Calculated properties

Calculations on Mg₂Zn₃Ge in R3̄m with r2SCAN yield an average net Bader charge per Mg atom of 1.56 e, an average net Bader charge per Zn atom of -0.54 e and an average net Bader charge per Ge atom of -1.49 e.